Calculated properties

DFT (r2SCAN) gives Co₂Ge₂STe₃ (R3m) a unit cell volume (hexagonal axes) of 538.1 Å³ and a number of formula units Z of 3.
r²SCAN+U gives Mn₆OF₁₁ (C2) a unit-cell volume of 459.0 Å³ and a number of atoms in the cell of 36.
DFT-PBEsol predicts that CuAgGaBO4 (I-4) has a unit cell volume (Z = 2) of 164.9 Å³.
r²SCANh gives Ge₂₃N₃₂Te (R-3m) a conventional cell volume (hexagonal axes) of 1682 Å³ and a number of formula units Z of 3.
DFT (r2SCAN) predicts that Co2Ge3Se3 (R-3) has a volume of the unit cell (hexagonal axes) of 1711 Å³, a number of formula units Z of 12 and a volume per atom of 17.82 Å³.
DFT-PBE gives orthorhombic caesium lead bromide (Pnma) a unit-cell volume of 839.0 Å³ and a number of atoms in the cell of 20.
optB86b-vdW gives neodymium hexaboride (Pm-3m) a conventional cell volume (Z = 1) of 70.35 Å³ and a volume per atom of 10.05 Å³.
hybrid DFT (HSE06) gives hafnium titanium tin oxide (Hf₃TiSn₄O₁₂) (Pm) a unit cell volume of 279.2 Å³ and a number of formula units Z of 1.
r²SCAN+rVV10 gives C₁₇H₁₆ClNO₂ (P-1) a unit-cell volume (Z = 2) of 711.1 Å³.
DFT (r2SCAN) gives titanium tantalum niobium carbide (TiTaNb₂C₄) (R-3m) a volume of the unit cell (hexagonal axes, 24 atoms) of 262.8 Å³.
DFT-PBEsol predicts that calcium platinum rhodium silicide (Ca₂PtRhSi₂) (P2₁/m) has a volume of the conventional unit cell (12 atoms) of 231.8 Å³.
rVV10 gives fcc argon a volume of the unit cell of 137.0 Å³, a number of atoms in the cell of 4 and a volume per atom of 34.26 Å³.
DFT (r2SCAN) predicts that Pd2AgSb (Fm-3m) has a cell volume V (Z = 4) of 274.1 Å³ and a volume per atom of 17.13 Å³.
DFT (r2SCAN) gives TiIr2Ga (I4/mmm) a volume of the conventional unit cell of 114.5 Å³, a number of formula units Z of 2 and a volume per atom of 14.31 Å³.
DFT-PBEsol predicts that Al3N2P (P3m1) has a unit-cell volume (6 atoms) of 79.06 Å³ and a volume per atom of 13.18 Å³.
r²SCAN+rVV10 predicts that Rb3La2Sb3 (Pmmn) has a cell volume (Z = 2) of 710.1 Å³ and a volume per atom of 44.38 Å³.
DFT-PBEsol predicts that CrIrNi (P21/m) has a volume of the conventional unit cell of 71.22 Å³, a number of formula units Z of 2 and a volume per atom of 11.87 Å³.
PET-OMat-S (machine-learned potential) gives nickel aluminum oxide (NiAlO₃) (R-3) a unit-cell volume (hexagonal axes, 30 atoms) of 279.2 Å³.
AM05 predicts that scheelite-type lead tungsten oxide has a unit-cell volume of 362.2 Å³ and a number of atoms in the cell of 24.
DFT (r2SCAN) gives trihafnium tetranitride (I-43d) a volume of the unit cell of 430.4 Å³ and a number of formula units Z of 4.
DFT-PBEsol gives Ti₃TaGe₄Si₄ (C2) a unit cell volume of 353.6 Å³, a number of formula units Z of 2 and a volume per atom of 14.73 Å³.
DFT (r2SCAN) gives cobalt nickel silicide (CoNi₂Si₆) (P-3m1) a unit cell volume (Z = 1) of 114.4 Å³ and a volume per atom of 12.71 Å³.
DFT (r2SCAN) gives rubidium platinum boride (RbPt₂B₂) (Fddd) a volume of the unit cell (40 atoms) of 662.0 Å³.
r²SCAN+rVV10 predicts that CrBr₂Cl (P1) has a cell volume V of 201.5 Å³ and a number of atoms in the cell of 8.
DFT-PBEsol gives intermetallic TaW₂Ru₂ (I4/mmm) a cell volume of 154.2 Å³, a number of formula units Z of 2 and a volume per atom of 15.42 Å³.
DFT-PBEsol predicts that Ca₂TeF₂ (P-3m1) has a cell volume V (Z = 1) of 101.6 Å³.
MS-PBEl gives intermetallic NbRuCoAl (F-43m) a unit-cell volume (Z = 4) of 224.0 Å³.
DFT (r2SCAN) predicts that hafnium tantalum nitride (HfTaN₂) (P6₃/mmc) has a unit-cell volume (8 atoms) of 88.32 Å³ and a volume per atom of 11.04 Å³.
hybrid DFT (HSE06) gives intermetallic CaIr₂In₇ (I4/mmm) a cell volume V (20 atoms) of 456.6 Å³.
MACE-MPA-0 (machine-learned potential) predicts that SiSn (Fm-3m) has a volume of the unit cell (8 atoms) of 177.7 Å³.
DFT (r2SCAN) predicts that BaZnNpO5 (C2/c) has a volume of the unit cell of 517.1 Å³ and a number of formula units Z of 4.
DFT-PBE predicts that Ga₂SbBr (R-3m) has a unit cell volume (hexagonal axes) of 330.6 Å³ and a number of formula units Z of 3.